Simulation summary

| Compound | Space group | Method | Density of states at the Fermi energy [per eV per atom] |
|---|---|---|---|
| MgZr2Nb | P4/mmm | r²SCAN | 0.98 |
| Er₂ReC₂ | Pnma | r²SCAN | 0.36 |
| HgSn₃SbP | P2₁/m | r2SCAN+rVV10 | 0.30 |
| Mg₃ZrPd₁₂ | P4/mmm | r²SCAN | 0.81 |